[r2SCAN] Sc2Cu2Ga [Immm]: ΔE_hull = 42 meV per atom, E_coh = 4.14 eV per atom, density of states at the Fermi level = 0.69 per eV per atom, bare Sommerfeld coefficient = 8.15 mJ/(mol K²), volumetric mass density = 5.66 g/cc
[PBEsol+DMFT] C2 Se1 Sn1 V4 [P-6m2, #187]: Sommerfeld constant = 17.800 mJ/(mol K²)